formula & space group & method & 11 component of the elastic stiffness tensor in Voigt notation [GPa] & 12 component of the elastic stiffness tensor in Voigt notation [GPa] & 13 component of the elastic stiffness tensor in Voigt notation [GPa] & 33 component of the elastic stiffness tensor in Voigt notation [GPa] & 44 component of the elastic stiffness tensor in Voigt notation [GPa] \\
\hline
Hf$_{3}$Zr$_{3}$GeSb$_{2}$ & #189 & r²SCAN & 223 & 95.0 & 81.0 & 197 & 74.3 \\